Computed values

Compound & Space group & System & Method & Electronic specific heat coefficient [mJ/(mol K²)] \\
\hline
tetragonal Co2 P2 Y1 & I4/mmm, tetragonal & - & PBEsol+DMFT & 29.515 \\
monoclinic Ag3 Ni1 & C2/m, monoclinic & - & PBEsol+DMFT & 11.336 \\
cubic Ni1 Zr3 & Pm-3n, cubic & - & PBEsol+DMFT & 14.836 \\
monoclinic Au4 Li3 Ni2 & C2/m, monoclinic & - & PBEsol+DMFT & 16.929 \\
tetragonal rutile VO$_{2}$ & - & fixed CrO$_{2}$ cell & PBEsol+DMFT & 23.982 \\
tetragonal Al1 Mn3 Ta2 & P4/mmm, tetragonal & - & PBEsol+DMFT & 31.032 \\
tetragonal Co2 Ga1 Sc3 & P4/mmm, tetragonal & - & PBEsol+DMFT & 14.580 \\
tetragonal Co1 La1 Sb2 & P4/nmm, tetragonal & (100) surface, slab thickness = 6.5 Å & PBEsol+DMFT & 17.856 \\
orthorhombic Bi1 Ni1 O3 & Imma, orthorhombic & - & PBEsol+DMFT & 13.250 \\
tetragonal Co1 Rh1 & I4$_{1}$/amd, tetragonal & (100) surface, slab thickness = 7.2 Å & PBEsol+DMFT & 40.82 \\
orthorhombic C1 Fe1 Y2 & Immm, orthorhombic & ε$_{biax}$ = +1% in the (001) plane, all other strains zero & PBEsol+DMFT & 14.712 \\
rhombohedral Gd1 Ni1 O3 & R-3c, rhombohedral & - & PBEsol+DMFT & 12.245 \\
tetragonal Cu1 O4 Sc2 & I4/mmm, tetragonal & - & PBEsol+DMFT & 3.619 \\
triclinic Co1 Ga4 Ni3 Pt4 & P-1, triclinic & - & PBEsol+DMFT & 41.94 \\
WRu3 & Pm-3m & - & PBEsol+DMFT & 10.668 \\
monoclinic Se4 Sn2 Te2 V1 & C2/m, monoclinic & fixed VPt$_{2}$Se$_{4}$Te$_{2}$ cell & PBEsol+DMFT & 44.469 \\